Q: What does the study of a defect (r²SCAN, against HSE06's band edges) give for P(S) in AlAsS3Zn3 (Pmn2_1)?
A: The defect formation energy at mid-gap under the most favorable growth conditions is 0.24 eV.

Q: What does the study of a defect (r²SCAN+rVV10, against HSE06's band edges) give for interstitial Na in beta-GaS (P63/mmc)?
A: The defect formation energy at mid-gap under the most favorable growth conditions is 0.52 eV and the interstitial formation energy at mid-gap (elemental reference) is -1.01 eV.

Task: estimate the the study of a defect (r²SCAN, against HSE06's band edges) result for Al(i) in lutetium molybdenum oxide Lu2Mo4O15 (P2_1/c).
Answer: defect formation energy at mid-gap under the most favorable growth conditions 1.53 eV and interstitial formation energy at mid-gap (elemental reference) -4.56 eV

Task: estimate the the study of a defect (r²SCAN, against HSE06's band edges) result for Fe(Zr) in N2O3Zr3 (Cmcm).
Answer: defect formation energy at mid-gap under the most favorable growth conditions 3.41 eV

Q: What does the study of a defect (r²SCAN, against HSE06's band edges) give for Zn(i) in triclinic zinc molybdate?
A: The defect formation energy at mid-gap under the most favorable growth conditions is 0.36 eV and the interstitial formation energy at mid-gap (elemental reference) is -0.77 eV.

Task: estimate the the study of a defect (r²SCAN, against HSE06's band edges, with one trapped carrier's self-interaction removed) result for Cu(i) in AlC4NSi4 (Cmc2_1).
Answer: defect formation energy at mid-gap under the most favorable growth conditions 5.20 eV and Cu_i formation energy (E_F at midgap, elemental Cu reference) 5.20 eV

Task: estimate the the study of a defect (r²SCAN, against HSE06's band edges) result for Ag(i) in palladium germanide PdGe64 (R-3m).
Answer: defect formation energy at mid-gap under the most favorable growth conditions 2.00 eV and interstitial formation energy at mid-gap (elemental reference) 2.00 eV

Q: What does the study of a defect (r²SCAN, against HSE06's band edges) give for N(O) in GeO4Si (P3_121)?
A: The defect formation energy at mid-gap under the most favorable growth conditions is 3.17 eV.